Calculated properties

formula	symmetry	case	method	calculated E<sub>g</sub> (direct) [eV]
Sn2Ge2SSe3	Pm	+3% biaxial strain in the (001) plane	LDA (VWN)	1.042
LaTe<sub>2</sub>	C2/m, no. 12	ε_[100] = +1.5%, uniaxial	LDA+SOC	0.943
CsTlCu2I4	I222	-	hybrid DFT (HSE06)	4.035
Y<sub>2</sub>CN<sub>2</sub>O<sub>2</sub>	P6<sub>3</sub>/mmc, no. 194	-	DD-r2SCANH	6.197